Compound & Space group & System & Method & Seebeck coefficient α for a doping density of 1e+18/cm³ at 300 K [μV/K] & Seebeck coefficient α for a doping density of 1e+19/cm³ at 300 K [μV/K] \\
\hline
ordered Mg$_{0.2}$Hg$_{0.4}$Cd$_{0.4}$Se & I$\bar{4}$m2 & electron carriers & HSE06 + SOC & -202 & -67 \\